At the GGA-PBE level, LaCo4Ni in P-6m2 shows a maximum local magnetic moment of 1.54 μ_B, a saturation magnetization of 0.78 T, a Fermi-level spin polarization magnitude of 79 % and an energy of the lowest non-ferromagnetic order relative to the ferromagnetic state of 65 meV per magnetic atom. At the r²SCAN+rVV10 level, SbI₃Br₂Cl₆ in P1̄, triclinic shows a density of 3.70 g/cm³, a signed distance to the hull of all other phases (positive above) of -3 meV/atom and a cohesive energy Ec of 2.03 eV/atom.